[HSE06] Hf₃₂O₁₅N₃₂ in #1: calculated band gap in the presence of spin-orbit coupling = 1.73 eV
[r2SCAN+rVV10] Sn4Sb2AsSe in Fmm2: calculated band gap in the presence of spin-orbit coupling = 0.00 eV